With r2SCAN+rVV10, we obtain for CoSCl in Pmmn a hole mass in the heaviest direction of 17.58 mₑ, a holes' distance to the next band at their edge of 0.31 eV, an electrons' least distance to the next band, among the states near their edge of 0.05 eV, a holes' least distance to the next band, among the states near their edge of 0.17 eV and a mean electron mass within the layers of 0.38 mₑ.

With DFT (PBE), we obtain for a ZrOs(100) slab in Pm-3m a surface energy of 2.48 J/m2.

With DFT (PBE), we obtain for MoPO5 in P4/n a net magnetic moment of 0.14 μB/atom.

With r2SCAN meta-GGA, we obtain for YCdPb in P-62m a volume of 26.6 Å³/atom.